First-principles data

According to r2SCAN, the (112) Mg8HfPd40Sb7 surface (I4/mmm, No. 139) has a surface energy σ of 1.41 J/m^2.
At the r2SCAN level, the (001) HfMoGe surface (Pnma, No. 62) (slab thickness = 4.1 Å) shows a surface energy σ of 2.34 J/m^2.
At the r2SCAN level, the (11-1) Zr3SnO8 surface (P1, No. 1) shows a surface energy σ of 1.29 J/m^2.
According to r2SCAN+SOC, the (100) LaCu2P2 surface (I4/mmm, No. 139) (slab thickness = 11.6 Å) has a surface energy σ of 1.19 J/m^2.
At the r2SCAN+rVV10 level, the (211) BeSiSb2 surface (I-42d, No. 122) (remark: may be polar) shows a surface energy σ of 1.01 J/m^2.
According to r2SCAN, the (0001) Ba5In2Al2IrO13Cl surface (P63/mmc, No. 194) (outermost layer half a layer of BaOCl, subsurface Al) has a surface energy σ of 1.04 J/m^2.
According to r2SCAN, the (103) NiPd5 surface (P4/mmm, No. 123) (outermost layer NiPd5, subsurface NiPd5) has a surface energy σ of 1.56 J/m^2.
According to PET-OMAD-S (machine-learned potential), the (11-20) surface of ZrNb2WN4 (P3m1) (5.9 Å film) has a surface energy σ of 2.22 J/m^2.
According to r2SCAN, the (0001) Fe4Co8GaSi3 surface (R-3m, No. 166) has a surface energy σ of 2.66 J/m^2.
At the r2SCAN+rVV10 level, the (310) Y5AuTe4 surface (I4/m, No. 87) shows a surface energy σ of 0.75 J/m^2.
According to r2SCAN+rVV10, the (10-17) FrPbAt3 surface (R-3c, No. 167) has a surface energy σ of 0.23 J/m^2.
At the r2SCAN level, the (10-11) ordered Ba1.75Ca0.25MnFeO6 surface (R3m, No. 160) shows a surface energy σ of 1.02 J/m^2.
At the r2SCAN level, the (001) YAu2 surface (I4/mmm, No. 139) (outermost layer Au, subsurface Y) shows a surface energy σ of 1.34 J/m^2.
According to MS0, the (110) SnAu surface (Pm-3m, No. 221) (slab thickness = 7.4 Å) (remark: doubtful: it includes the strain energy of another functional's geometry) has a surface energy σ of 0.45 J/m^2.
At the r2SCAN+rVV10 level, the (21-30) surface of wurtzite InP (P63mc) shows a surface energy σ of 0.77 J/m^2. In the lab, InP (F-43m) shows a surface energy of 0.86 J/m² (single crystal, (110) face, indentation bend fracture).
At the PBEsol level, the (010) surface of La3In2Ga2 (C2/m) (8.3 Å film) shows a surface energy σ of 1.02 J/m^2.
According to r2SCAN+U, the (021) surface of Mn2GeO4 (Pbam) has a surface energy σ of 1.13 J/m^2.
At the PBEsol level, the (110) surface of MnFeCoPd (P4mm) (7.7 Å film) shows a surface energy σ of 2.19 J/m^2.
According to PBEsol, the (11-20) surface of ZrTa2WC4 (R3m) (7.9 Å film) has a surface energy σ of 3.35 J/m^2.
According to PBEsol, the (100) W2Mo8Cr surface (C2/m, No. 12) (slab thickness = 7.6 Å) has a surface energy σ of 3.81 J/m^2.
At the r2SCAN level, the (010) surface of Hf2TiPt3Zn3 (Cmcm) shows a surface energy σ of 1.77 J/m^2.
At the r2SCAN level, the (131) surface of Pr3OsSi (Fmmm) shows a surface energy σ of 0.88 J/m^2.
According to r2SCAN, the (20-21) AlB2-type U2Ti surface has a surface energy σ of 2.16 J/m^2.
According to PET-OMAD-S (machine-learned potential), the (110) ordered Hf0.8Ti0.2Zn surface (P4/mmm, No. 123) (slab thickness = 9.1 Å) has a surface energy σ of 1.92 J/m^2.